Simulation summary

derived from HSE06, and from the study of self-trapping (r2SCAN, with the carrier's self-interaction removed), with any spin-orbit correction gives O6Pb4Ti (space group Cc, monoclinic) a theoretical E_g (incl. any SOC shift) − small electron polaron level depth of 1.97 eV.
derived from HSE06, and from the study of self-trapping (r2SCAN, with the carrier's self-interaction removed), with any spin-orbit correction predicts that CaMgO6Ti2 (space group R3, rhombohedral) has a theoretical E_g (incl. any SOC shift) − small electron polaron level depth of 3.66 eV.